Simulation summary

When crystalline MoNbN2/a-ZrO2, interfacial oxygen 4.5 nm⁻² is calculated with r2SCAN meta-GGA (remark: a learned potential made the glass), the work function of the parted electrode is 6.061 eV.

We ran r2SCAN meta-GGA on crystalline IrNb/a-Al2O3, interfacial oxygen 4.5 nm⁻² (remark: a learned potential made the glass) and found that its work function of the parted electrode is 4.887 eV and its unrelaxed work of separation is 2.831 J/m².

We ran r2SCAN meta-GGA on Ir3Pt/a-HfSiO4 (remark: a learned potential made the glass) and found that its work function of the parted electrode is 5.264 eV and its unrelaxed work of separation is 0.807 J/m².

We ran r2SCAN meta-GGA on Zr/a-HfSiO4 (remark: a learned potential made the glass) and found that its work function of the parted electrode is 3.30 eV and its unrelaxed work of separation is 2.71 J/m².

When crystalline Nb3ScN4/a-ZrO2, interfacial oxygen 2 nm⁻² is calculated with r2SCAN meta-GGA (remark: a learned potential made the glass), the work function of the parted electrode is 4.703 eV and the unrelaxed work of separation is 3.830 J/m².

When Hf3Ca/a-Al2O3 is calculated with r2SCAN meta-GGA (remark: a learned potential made the glass), the work function of the parted electrode is 2.70 eV and the unrelaxed work of separation is 2.80 J/m².

When largely disordered BaMo/a-Al2O3 is calculated with r2SCAN meta-GGA (remark: a learned potential made the glass), the work function of the parted electrode is 2.367 eV and the unrelaxed work of separation is 2.771 J/m².

We ran r2SCAN meta-GGA on largely disordered Pb3Ni/a-ZrO2 (remark: a learned potential made the glass) and found that its work function of the parted electrode is 3.924 eV and its unrelaxed work of separation is 0.347 J/m².

We ran r2SCAN meta-GGA on Ir3V/a-ZrO2 (remark: a learned potential made the glass) and found that its work function of the parted electrode is 4.615 eV and its unrelaxed work of separation is 2.449 J/m².